PET-MAD-S 1.6 (machine-learned potential) gives ordered Hf₀.₅Zr₀.₅O₂ in P4̄m2, tetragonal a unit cell volume of 67.24 Å³ and a number of atoms in the cell of 6.
PBEsol predicts that tetragonal cadmium silver gallium telluride (Cd₂AgGaTe₄) in I4̄2m, tetragonal has a volume of the conventional unit cell (Z = 2) of 511.5 Å³ and a volume per atom of 31.97 Å³.
PBE+U predicts that tetragonal sodium cobalt fluoride (NaCo₄F₁₃) in I4̄, tetragonal has a unit-cell volume (36 atoms) of 422.3 Å³.
OFR2 gives tetragonal lanthanum scandium indium oxide (La₂ScInO) in P4/mmm, tetragonal a conventional cell volume of 115.6 Å³, a number of atoms in the cell of 5 and a volume per atom of 23.11 Å³.
r²SCAN+rVV10 gives monoclinic rubidium lithium lead oxide (RbLiPbO₃) in P2₁/m, monoclinic a unit-cell volume of 184.0 Å³ and a number of formula units Z of 2.
r2SCAN gives monoclinic ordered ZnSiAs₁.₅P₀.₅ in C2, monoclinic a unit-cell volume of 332.4 Å³ and a number of atoms in the cell of 16.
r2SCAN gives tetragonal PdCu₂Zn₅ intermetallic in I4/mmm, tetragonal a volume of the conventional unit cell (16 atoms) of 211.8 Å³.
r2SCAN gives trigonal calcium silver tungsten sulfide (CaAg₂WS₄) in P3, trigonal a cell volume V (Z = 7) of 1203 Å³.
PBE+U predicts that tetragonal gadolinium thallium molybdenum oxide (GdTlMo₂O₈) in P4/nnc, tetragonal has a cell volume (24 atoms) of 384.2 Å³ and a volume per atom of 16.01 Å³.
r2SCAN predicts that AlB2-type TaB2 in P6/mmm has a cell volume of 27.42 Å³, a number of atoms in the cell of 3 and a volume per atom of 9.140 Å³.
PBEsol predicts that hexagonal Ru₃Cu intermetallic in P6̄m2, hexagonal has a conventional cell volume of 52.18 Å³ and a number of formula units Z of 1.
r2SCAN gives Zn4Al3GaP4O4 in P1 a unit cell volume (16 atoms) of 248.9 Å³ and a volume per atom of 15.55 Å³.